compound, symmetry, theory, volume of the conventional unit cell [Å³], number of formula units Z
Zn3Rh3Ir3V2Ta, Imm2, r2SCAN, 332.9, 2